First-principles data

CaTi2In2Ga2 [Imm2, #44] was studied in GGA-PBEsol, where its unit-cell volume equals 271.9 Å³, its number of atoms in the cell equals 14 and its volume per atom equals 19.42 Å³.

Within r²SCAN, Pa3Al [I4/mmm, #139] is found to have a unit-cell volume (8 atoms) of 182.0 Å³.

Within WC, α-Ti [P63/mmc] is found to have a unit-cell volume of 33.45 Å³, a number of atoms in the cell of 2 and a volume per atom of 16.73 Å³.

Within GGA-PBE, InGa3Sb4 [P-43m, #215] is found to have a unit-cell volume of 255.1 Å³ and a number of formula units Z of 1.

SrAl3(BO3)4 [R32, #155] was studied in r²SCAN, where its unit-cell volume (hexagonal axes, 60 atoms) equals 561.6 Å³.

CuAlTe2 [I-42d] was studied in GGA-PBEsol, where its unit-cell volume equals 429.8 Å³ and its number of atoms in the cell equals 16.

NbPd2 [Immm, #71] was studied in GGA-PBEsol, where its unit-cell volume (6 atoms) equals 91.37 Å³.

Ti4Al3 [P6/mmm] was studied in MS0, where its unit-cell volume equals 114.2 Å³ and its number of atoms in the cell equals 7.

LiCa2IO6 [R-3, #148] was studied in r²SCAN, where its unit-cell volume (hexagonal axes) equals 348.6 Å³ and its number of atoms in the cell equals 30.

Within r2SCAN+rVV10+SOC, Hf5BN4 [I4/m, #87] is found to have a unit-cell volume (20 atoms) of 238.6 Å³ and a volume per atom of 11.93 Å³.

Within r2SCAN+rVV10, TiRu2O7 [P21212, #18] is found to have a unit-cell volume (Z = 8) of 832.0 Å³ and a volume per atom of 10.40 Å³.

LiBa2AgAs2 [P-6m2] was studied in r2SCAN+rVV10, where its unit-cell volume equals 162.8 Å³ and its number of formula units Z equals 1.

Within r2SCAN+rVV10, Rb3ErY2Se6 [C2/m, #12] is found to have a unit-cell volume of 718.1 Å³, a number of formula units Z of 2 and a volume per atom of 29.92 Å³.

Within HSE, CaAg2SiSe4 [I222, #23] is found to have a unit-cell volume of 399.1 Å³ and a number of atoms in the cell of 16.

Li2YON [P3m1, #156] was studied in r²SCAN, where its unit-cell volume equals 55.45 Å³, its number of formula units Z equals 1 and its volume per atom equals 11.09 Å³.

Within GGA-PBEsol, K2Sn2Se5S [P1] is found to have a unit-cell volume (10 atoms) of 304.4 Å³.

WPt8 [I4/mmm, #139] was studied in GFN1-xTB (tight binding), where its unit-cell volume (Z = 2) equals 309.0 Å³ and its volume per atom equals 17.16 Å³.

Within GGA-PBEsol, WRu2Co [P4/mmm] is found to have a unit-cell volume (Z = 1) of 52.22 Å³ and a volume per atom of 13.05 Å³.

rhodium germanide [Pnma, #62] was studied in PET-OMAD-S (machine-learned potential), where its unit-cell volume equals 118.5 Å³ and its number of formula units Z equals 4.

Ni2Cu2InSn [P-6m2, #187] was studied in SOGGA, where its unit-cell volume equals 83.32 Å³, its number of atoms in the cell equals 6 and its volume per atom equals 13.89 Å³.

Within GGA-PBEsol, MgCe2Cu2 [P4/mbm] is found to have a unit-cell volume (10 atoms) of 213.8 Å³.

YPtSb [F-43m] was studied in GGA-PBEsol, where its unit-cell volume (12 atoms) equals 278.4 Å³.

Within r2SCAN+rVV10, Sr2TeSe [R-3m, #166] is found to have a unit-cell volume (hexagonal axes) of 403.1 Å³ and a number of formula units Z of 3.

BaCu2CdO4 [I-42m, #121] was studied in GGA-PBEsol, where its unit-cell volume (Z = 2) equals 215.8 Å³.